formula & symmetry & theory & result \\
\hline
intermetallic MgCu4Zn8 & I4/mmm & DFT-r2SCAN & C11 217 GPa; C12 49.6 GPa; C13 58.9 GPa; C33 203 GPa; C44 43.9 GPa; C66 27.2 GPa \\
KAu(IO3)4 & C2 & DFT-r2SCAN & C11 50.4 GPa; C12 11.3 GPa; C13 7.8 GPa; C22 27.4 GPa; C23 16.1 GPa; C33 52.2 GPa \\
Sr3Fe2Ge3O12 & Ia-3d & r²SCAN+U & C11 245 GPa; C12 81.7 GPa; C44 66.0 GPa \\
BaCoSi2 & Pmmn & DFT-r2SCAN & C44 47.5 GPa; C55 5.2 GPa; C66 74.1 GPa \\
LiSnF5 & C2/c & DFT-r2SCAN & C11 50.4 GPa; C12 14.5 GPa; C13 28.7 GPa; C22 12.9 GPa; C23 9.7 GPa; C33 83.5 GPa \\
intermetallic Ag3Al5 & C2/m & DFT-r2SCAN & C46 -12.2 GPa \\
Ta3V3Rh2 & R32 & DFT-r2SCAN & C11 376 GPa; C12 152 GPa; C13 173 GPa; C33 352 GPa; C44 135 GPa; C14 33.9 GPa \\
FeGa2GeO6 & C2/c & r²SCAN+U & C11 306 GPa; C12 108 GPa; C13 129 GPa; C22 303 GPa; C23 129 GPa; C33 331 GPa \\